MACE-MPA-0 (machine-learned potential) predicts that Ce2NBi (#129) has a unit cell volume of 200.9 Å³ and a number of atoms in the cell of 8. r²SCAN gives CeIrSi2 (Cmcm) a unit cell volume (Z = 4) of 296.6 Å³ and a volume per atom of 18.54 Å³. r²SCAN predicts that TiMo2In2C2 (#194) has a unit cell volume (14 atoms) of 202.9 Å³. optB88-vdW predicts that HfTi2CuAu2Al3 (#38) has a cell volume V of 302.5 Å³ and a number of atoms in the cell of 18. r²SCAN gives Zr3In (Pm-3m) a unit-cell volume of 89.08 Å³ and a number of atoms in the cell of 4. r²SCAN gives NaTl2LuF6 (Pmma) a unit cell volume (20 atoms) of 338.6 Å³ and a volume per atom of 16.93 Å³. r2SCAN+rVV10 predicts that Nb(HPO3)2 (#2) has a unit cell volume of 132.0 Å³, a number of formula units Z of 1 and a volume per atom of 12.00 Å³. r²SCAN predicts that Au2Ga2S3Se (C2) has a cell volume V of 356.8 Å³ and a number of atoms in the cell of 16. PBEsol predicts that MgZn3S4 (#215) has a cell volume V of 160.2 Å³ and a number of formula units Z of 1. MACE-MPA-0+D3(BJ) (machine-learned potential) gives HfMnIrGe (#216) a unit-cell volume of 240.4 Å³ and a number of atoms in the cell of 16. r²SCAN predicts that ZrTi2Si (I41/amd) has a unit-cell volume of 564.8 Å³ and a number of formula units Z of 8. r²SCAN gives Cu5PdSe4 (#81) a unit cell volume of 175.9 Å³ and a number of formula units Z of 1. r2SCAN+rVV10 predicts that SnTiS2Se2 (#10) has a conventional cell volume of 138.1 Å³ and a number of formula units Z of 1. r2SCAN+rVV10 gives MgCdTe2 (#160) a unit cell volume (hexagonal axes, 12 atoms) of 407.8 Å³ and a volume per atom of 33.98 Å³. r2SCAN+rVV10 predicts that LaOI (P4/nmm) has a unit cell volume of 157.6 Å³ and a number of formula units Z of 2. HSE06 predicts that In2Al2SbAs3 (P-4m2) has a unit cell volume of 215.9 Å³, a number of formula units Z of 1 and a volume per atom of 26.98 Å³. SevenNet-0 (machine-learned potential) predicts that ZrHfO4 (#115) has a cell volume V of 68.97 Å³, a number of atoms in the cell of 6 and a volume per atom of 11.49 Å³. r²SCAN predicts that Ti9Ta3Sn6C8 (#6) has a volume of the conventional unit cell (Z = 1) of 374.4 Å³ and a volume per atom of 14.40 Å³. r²SCAN predicts that Cs5Au3H (I4/mcm) has a unit-cell volume (Z = 4) of 1500 Å³. optB86b-vdW predicts that CsGdHgSe3 (#63) has a unit cell volume (24 atoms) of 749.5 Å³ and a volume per atom of 31.23 Å³. PBE gives Pb2SSe (P3m1) a volume of the unit cell of 141.8 Å³ and a number of formula units Z of 1. r²SCAN predicts that Ir2BeSi (Fm-3m) has a volume of the unit cell (Z = 4) of 189.1 Å³ and a volume per atom of 11.82 Å³. r²SCAN predicts that Ti3Co4Ge2Si (#156) has a unit cell volume (Z = 1) of 133.4 Å³. r2SCAN+U gives CoPdP2O7 (#5) a volume of the unit cell of 254.5 Å³ and a number of atoms in the cell of 22. PBEsol predicts that CaPdCl5 (C2/c) has a volume of the conventional unit cell of 697.0 Å³, a number of atoms in the cell of 28 and a volume per atom of 24.89 Å³. PBE predicts that Fe (#139) has a unit cell volume of 21.89 Å³ and a number of atoms in the cell of 2. SCAN gives Pt (#225) a cell volume (4 atoms) of 59.18 Å³. PBEsol gives RbLiRuF6 (P312) a unit-cell volume (Z = 1) of 147.5 Å³. PET-OMat-S (machine-learned potential) predicts that Sn2Zn5Se2Te5 (#160) has a conventional cell volume (hexagonal axes) of 1334 Å³ and a number of formula units Z of 3. PET-MAD-S 1.6 (machine-learned potential) predicts that Ge5Si9 (#8) has a cell volume V of 588.5 Å³, a number of formula units Z of 2 and a volume per atom of 21.02 Å³. r2SCAN+rVV10 gives RuTeSe (#198) a conventional cell volume of 237.4 Å³ and a number of atoms in the cell of 12. PET-OMAD-S (machine-learned potential) predicts that AlBN2 (#160) has a cell volume V (hexagonal axes) of 98.45 Å³ and a number of atoms in the cell of 12.